{"formula": "PdBr2", "sg": "C2/c", "case": "electrons", "xc": "HSE06 with spin–orbit coupling", "absolute Seebeck coefficient S(T = 600 K) at doping level N = 1e+18 cm⁻³ [uV/K]": -639, "absolute Seebeck coefficient S(T = 600 K) at doping level N = 1e+19 cm⁻³ [uV/K]": -442, "absolute Seebeck coefficient S(T = 600 K) at doping level N = 1e+20 cm⁻³ [uV/K]": -252, "absolute Seebeck coefficient S(T = 600 K) at doping level N = 1e+21 cm⁻³ [uV/K]": -107}
{"formula": "ScPSe4", "sg": "P-1, #2", "case": "mobile electrons", "xc": "HSE06 with spin–orbit coupling", "absolute Seebeck coefficient S(T = 600 K) at doping level N = 1e+18 cm⁻³ [uV/K]": -603, "absolute Seebeck coefficient S(T = 600 K) at doping level N = 1e+19 cm⁻³ [uV/K]": -406, "absolute Seebeck coefficient S(T = 600 K) at doping level N = 1e+20 cm⁻³ [uV/K]": -211, "absolute Seebeck coefficient S(T = 600 K) at doping level N = 1e+21 cm⁻³ [uV/K]": -56}
{"formula": "AgInSeS", "sg": "I212121", "case": "electrons", "xc": "HSE06 with spin–orbit coupling", "absolute Seebeck coefficient S(T = 600 K) at doping level N = 1e+18 cm⁻³ [uV/K]": -331, "absolute Seebeck coefficient S(T = 600 K) at doping level N = 1e+19 cm⁻³ [uV/K]": -152, "absolute Seebeck coefficient S(T = 600 K) at doping level N = 1e+20 cm⁻³ [uV/K]": -48}
{"formula": "Yb4Mg3H14", "sg": "P-62m, #189", "case": "holes", "xc": "r2SCAN with spin–orbit coupling", "remark": "The undoped crystal's own electrons and holes change the coefficient by 10 μV/K or more up to 10¹⁹ per cm³ at 300 K, up to 10²¹ at 600 K and up to 10²¹ at 900 K, and the second set's often at heavier doping and lower temperature too. Those values, of which some even have their sign reversed, hang on the gap, and on giving electrons and holes the same relaxation time. r2SCAN usually makes a gap too narrow. HSE06 gives these bands a gap of 1.83 eV; The holes are so heavy that they may hop rather than move in bands, which the calculation assumes", "absolute Seebeck coefficient S(T = 600 K) at doping level N = 1e+18 cm⁻³ [uV/K]": -338, "absolute Seebeck coefficient S(T = 600 K) at doping level N = 1e+19 cm⁻³ [uV/K]": -343, "absolute Seebeck coefficient S(T = 600 K) at doping level N = 1e+20 cm⁻³ [uV/K]": -384, "absolute Seebeck coefficient S(T = 600 K) at doping level N = 1e+21 cm⁻³ [uV/K]": -218}
{"formula": "YF3", "sg": "P63/m", "case": "electrons", "xc": "HSE06 with spin–orbit coupling", "absolute Seebeck coefficient S(T = 600 K) at doping level N = 1e+18 cm⁻³ [uV/K]": -679, "absolute Seebeck coefficient S(T = 600 K) at doping level N = 1e+19 cm⁻³ [uV/K]": -481, "absolute Seebeck coefficient S(T = 600 K) at doping level N = 1e+20 cm⁻³ [uV/K]": -289, "absolute Seebeck coefficient S(T = 600 K) at doping level N = 1e+21 cm⁻³ [uV/K]": -142}
{"formula": "ZnInAlTeSe3", "sg": "P1", "case": "electrons", "xc": "r2SCAN with spin–orbit coupling", "absolute Seebeck coefficient S(T = 600 K) at doping level N = 1e+18 cm⁻³ [uV/K]": -384, "absolute Seebeck coefficient S(T = 600 K) at doping level N = 1e+19 cm⁻³ [uV/K]": -200, "absolute Seebeck coefficient S(T = 600 K) at doping level N = 1e+20 cm⁻³ [uV/K]": -104}
{"formula": "AgCSO3F3", "sg": "R-3, #148", "case": "mobile electrons", "xc": "r2SCAN with spin–orbit coupling", "absolute Seebeck coefficient S(T = 600 K) at doping level N = 1e+18 cm⁻³ [uV/K]": -607, "absolute Seebeck coefficient S(T = 600 K) at doping level N = 1e+19 cm⁻³ [uV/K]": -409, "absolute Seebeck coefficient S(T = 600 K) at doping level N = 1e+20 cm⁻³ [uV/K]": -212, "absolute Seebeck coefficient S(T = 600 K) at doping level N = 1e+21 cm⁻³ [uV/K]": -48}
{"formula": "AgCu2VSe4", "sg": "P-42m, #111", "case": "holes", "xc": "HSE06 with spin–orbit coupling", "absolute Seebeck coefficient S(T = 600 K) at doping level N = 1e+18 cm⁻³ [uV/K]": 645, "absolute Seebeck coefficient S(T = 600 K) at doping level N = 1e+19 cm⁻³ [uV/K]": 448, "absolute Seebeck coefficient S(T = 600 K) at doping level N = 1e+20 cm⁻³ [uV/K]": 258, "absolute Seebeck coefficient S(T = 600 K) at doping level N = 1e+21 cm⁻³ [uV/K]": 95}
{"formula": "Cu2ZnSiTe2Se2", "sg": "C2, #5", "case": "holes", "xc": "r2SCAN with spin–orbit coupling", "remark": "The undoped crystal's own electrons and holes change the coefficient by 10 μV/K or more up to 10¹⁸ per cm³ at 600 K and up to 10¹⁹ at 900 K, and the second set's often at heavier doping and lower temperature too. Those values, of which some even have their sign reversed, hang on the gap, and on giving electrons and holes the same relaxation time. r2SCAN usually makes a gap too narrow. HSE06 gives these bands a gap of 1.24 eV", "absolute Seebeck coefficient S(T = 600 K) at doping level N = 1e+18 cm⁻³ [uV/K]": 590, "absolute Seebeck coefficient S(T = 600 K) at doping level N = 1e+19 cm⁻³ [uV/K]": 406, "absolute Seebeck coefficient S(T = 600 K) at doping level N = 1e+20 cm⁻³ [uV/K]": 228, "absolute Seebeck coefficient S(T = 600 K) at doping level N = 1e+21 cm⁻³ [uV/K]": 106}
{"formula": "SrLaGa3O7", "sg": "Cmm2, #35", "case": "holes", "xc": "r2SCAN with spin–orbit coupling", "absolute Seebeck coefficient S(T = 600 K) at doping level N = 1e+18 cm⁻³ [uV/K]": 740, "absolute Seebeck coefficient S(T = 600 K) at doping level N = 1e+19 cm⁻³ [uV/K]": 542, "absolute Seebeck coefficient S(T = 600 K) at doping level N = 1e+20 cm⁻³ [uV/K]": 346, "absolute Seebeck coefficient S(T = 600 K) at doping level N = 1e+21 cm⁻³ [uV/K]": 162}
{"formula": "BaCu2GeSeS3", "sg": "P1, #1", "case": "holes", "xc": "HSE06 with spin–orbit coupling", "absolute Seebeck coefficient S(T = 600 K) at doping level N = 1e+18 cm⁻³ [uV/K]": 526, "absolute Seebeck coefficient S(T = 600 K) at doping level N = 1e+19 cm⁻³ [uV/K]": 330, "absolute Seebeck coefficient S(T = 600 K) at doping level N = 1e+20 cm⁻³ [uV/K]": 149, "absolute Seebeck coefficient S(T = 600 K) at doping level N = 1e+21 cm⁻³ [uV/K]": 41}
{"formula": "BiSiTe3", "sg": "P-31m, #162", "case": "holes", "xc": "HSE06 with spin–orbit coupling", "absolute Seebeck coefficient S(T = 600 K) at doping level N = 1e+18 cm⁻³ [uV/K]": 255, "absolute Seebeck coefficient S(T = 600 K) at doping level N = 1e+19 cm⁻³ [uV/K]": 317, "absolute Seebeck coefficient S(T = 600 K) at doping level N = 1e+20 cm⁻³ [uV/K]": 173, "absolute Seebeck coefficient S(T = 600 K) at doping level N = 1e+21 cm⁻³ [uV/K]": 73}
{"formula": "ThGeSe", "sg": "I4/mmm", "case": "holes", "xc": "r2SCAN with spin–orbit coupling", "remark": "The undoped crystal's own electrons and holes change the coefficient by 10 μV/K or more up to 10²¹ per cm³ at 300 K, up to 10²¹ at 600 K and up to 10²¹ at 900 K, and the second set's often at heavier doping and lower temperature too. Those values hang on the overlap, and on giving electrons and holes the same relaxation time. r2SCAN can close a real gap", "absolute Seebeck coefficient S(T = 600 K) at doping level N = 1e+18 cm⁻³ [uV/K]": 56, "absolute Seebeck coefficient S(T = 600 K) at doping level N = 1e+19 cm⁻³ [uV/K]": 56, "absolute Seebeck coefficient S(T = 600 K) at doping level N = 1e+20 cm⁻³ [uV/K]": 56}
{"formula": "PbSe", "sg": "P63mc, #186", "case": "holes", "xc": "r2SCAN with spin–orbit coupling", "remark": "The undoped crystal's own electrons and holes change the coefficient by 10 μV/K or more up to 10¹⁸ per cm³ at 300 K, up to 10¹⁹ at 600 K and up to 10²⁰ at 900 K, and the second set's often at heavier doping and lower temperature too. Those values, of which some even have their sign reversed, hang on the gap, and on giving electrons and holes the same relaxation time. r2SCAN usually makes a gap too narrow. HSE06 gives these bands a gap of 0.11 eV", "absolute Seebeck coefficient S(T = 600 K) at doping level N = 1e+18 cm⁻³ [uV/K]": -21, "absolute Seebeck coefficient S(T = 600 K) at doping level N = 1e+19 cm⁻³ [uV/K]": 53, "absolute Seebeck coefficient S(T = 600 K) at doping level N = 1e+20 cm⁻³ [uV/K]": 124}
{"formula": "Li8N2Se", "sg": "I41md, #109", "case": "holes", "xc": "HSE06 with spin–orbit coupling", "absolute Seebeck coefficient S(T = 600 K) at doping level N = 1e+18 cm⁻³ [uV/K]": 828, "absolute Seebeck coefficient S(T = 600 K) at doping level N = 1e+19 cm⁻³ [uV/K]": 630, "absolute Seebeck coefficient S(T = 600 K) at doping level N = 1e+20 cm⁻³ [uV/K]": 432, "absolute Seebeck coefficient S(T = 600 K) at doping level N = 1e+21 cm⁻³ [uV/K]": 238}
{"formula": "TiNiGe", "sg": "Pnma, #62", "case": "holes", "xc": "r2SCAN with spin–orbit coupling", "remark": "The undoped crystal's own electrons and holes change the coefficient by 10 μV/K or more up to 10²¹ per cm³ at 300 K, up to 10²¹ at 600 K and up to 10²¹ at 900 K, and the second set's often at heavier doping and lower temperature too. Those values, of which some even have their sign reversed, hang on the overlap, and on giving electrons and holes the same relaxation time. HSE06 gives these bands no gap", "absolute Seebeck coefficient S(T = 600 K) at doping level N = 1e+18 cm⁻³ [uV/K]": -33, "absolute Seebeck coefficient S(T = 600 K) at doping level N = 1e+19 cm⁻³ [uV/K]": -32, "absolute Seebeck coefficient S(T = 600 K) at doping level N = 1e+20 cm⁻³ [uV/K]": -25, "absolute Seebeck coefficient S(T = 600 K) at doping level N = 1e+21 cm⁻³ [uV/K]": 37}
{"formula": "Cu3GaAl2Se6", "sg": "C2, #5", "case": "holes", "xc": "r2SCAN with spin–orbit coupling", "remark": "The undoped crystal's own electrons and holes change the coefficient by 10 μV/K or more up to 10¹⁸ per cm³ at 900 K, and the second set's often at heavier doping and lower temperature too. Those values hang on the gap, and on giving electrons and holes the same relaxation time. r2SCAN usually makes a gap too narrow. HSE06 gives these bands a gap of 1.87 eV", "absolute Seebeck coefficient S(T = 600 K) at doping level N = 1e+18 cm⁻³ [uV/K]": 654, "absolute Seebeck coefficient S(T = 600 K) at doping level N = 1e+19 cm⁻³ [uV/K]": 457, "absolute Seebeck coefficient S(T = 600 K) at doping level N = 1e+20 cm⁻³ [uV/K]": 271, "absolute Seebeck coefficient S(T = 600 K) at doping level N = 1e+21 cm⁻³ [uV/K]": 124}
{"formula": "MgOs3B4", "sg": "Cmcm, #63", "case": "mobile electrons", "xc": "r2SCAN with spin–orbit coupling", "remark": "The undoped crystal's own electrons and holes change the coefficient by 10 μV/K or more up to 10²¹ per cm³ at 300 K, up to 10²¹ at 600 K and up to 10²¹ at 900 K, and the second set's often at heavier doping and lower temperature too. Those values, of which some even have their sign reversed, hang on the overlap, and on giving electrons and holes the same relaxation time. r2SCAN can close a real gap. HSE06 gives these bands no gap", "absolute Seebeck coefficient S(T = 600 K) at doping level N = 1e+18 cm⁻³ [uV/K]": 0, "absolute Seebeck coefficient S(T = 600 K) at doping level N = 1e+19 cm⁻³ [uV/K]": 0, "absolute Seebeck coefficient S(T = 600 K) at doping level N = 1e+21 cm⁻³ [uV/K]": 4}
{"formula": "BiP5", "sg": "P21/m", "case": "holes", "xc": "HSE06 with spin–orbit coupling", "absolute Seebeck coefficient S(T = 600 K) at doping level N = 1e+18 cm⁻³ [uV/K]": -14, "absolute Seebeck coefficient S(T = 600 K) at doping level N = 1e+19 cm⁻³ [uV/K]": -9, "absolute Seebeck coefficient S(T = 600 K) at doping level N = 1e+20 cm⁻³ [uV/K]": 45, "absolute Seebeck coefficient S(T = 600 K) at doping level N = 1e+21 cm⁻³ [uV/K]": 34}
{"formula": "LaY3S6", "sg": "P21/m", "case": "holes", "xc": "HSE06 with spin–orbit coupling", "absolute Seebeck coefficient S(T = 600 K) at doping level N = 1e+18 cm⁻³ [uV/K]": 550, "absolute Seebeck coefficient S(T = 600 K) at doping level N = 1e+19 cm⁻³ [uV/K]": 353, "absolute Seebeck coefficient S(T = 600 K) at doping level N = 1e+20 cm⁻³ [uV/K]": 165, "absolute Seebeck coefficient S(T = 600 K) at doping level N = 1e+21 cm⁻³ [uV/K]": 22}
{"formula": "ordered HgSe0.8S0.2", "sg": "R3m, #160", "case": "mobile electrons", "xc": "r2SCAN with spin–orbit coupling", "remark": "The undoped crystal's own electrons and holes change the coefficient by 10 μV/K or more up to 10¹⁸ per cm³ at 300 K, up to 10¹⁹ at 600 K and up to 10¹⁹ at 900 K, and the second set's often at heavier doping and lower temperature too. Those values hang on the overlap, and on giving electrons and holes the same relaxation time. r2SCAN can close a real gap", "absolute Seebeck coefficient S(T = 600 K) at doping level N = 1e+18 cm⁻³ [uV/K]": -70, "absolute Seebeck coefficient S(T = 600 K) at doping level N = 1e+19 cm⁻³ [uV/K]": -87, "absolute Seebeck coefficient S(T = 600 K) at doping level N = 1e+20 cm⁻³ [uV/K]": -46}
{"formula": "MgZr2O5", "sg": "Cmcm", "case": "holes", "xc": "HSE06 with spin–orbit coupling", "absolute Seebeck coefficient S(T = 600 K) at doping level N = 1e+18 cm⁻³ [uV/K]": 773, "absolute Seebeck coefficient S(T = 600 K) at doping level N = 1e+19 cm⁻³ [uV/K]": 575, "absolute Seebeck coefficient S(T = 600 K) at doping level N = 1e+20 cm⁻³ [uV/K]": 378, "absolute Seebeck coefficient S(T = 600 K) at doping level N = 1e+21 cm⁻³ [uV/K]": 194}
{"formula": "HoCuGe", "sg": "P63/mmc, #194", "case": "holes", "xc": "r2SCAN with spin–orbit coupling", "remark": "The undoped crystal's own electrons and holes change the coefficient by 10 μV/K or more up to 10²¹ per cm³ at 300 K, up to 10²¹ at 600 K and up to 10²¹ at 900 K, and the second set's often at heavier doping and lower temperature too. Those values, of which some even have their sign reversed, hang on the overlap, and on giving electrons and holes the same relaxation time. r2SCAN can close a real gap. In the DFT code and without spin-orbit coupling, HSE06 gives these bands no gap", "absolute Seebeck coefficient S(T = 600 K) at doping level N = 1e+18 cm⁻³ [uV/K]": -25, "absolute Seebeck coefficient S(T = 600 K) at doping level N = 1e+19 cm⁻³ [uV/K]": -25, "absolute Seebeck coefficient S(T = 600 K) at doping level N = 1e+20 cm⁻³ [uV/K]": -25, "absolute Seebeck coefficient S(T = 600 K) at doping level N = 1e+21 cm⁻³ [uV/K]": -16}
{"formula": "Cu2InAlS4", "sg": "I-4, #82", "case": "mobile electrons", "xc": "r2SCAN with spin–orbit coupling", "absolute Seebeck coefficient S(T = 600 K) at doping level N = 1e+18 cm⁻³ [uV/K]": -383, "absolute Seebeck coefficient S(T = 600 K) at doping level N = 1e+19 cm⁻³ [uV/K]": -197, "absolute Seebeck coefficient S(T = 600 K) at doping level N = 1e+20 cm⁻³ [uV/K]": -67}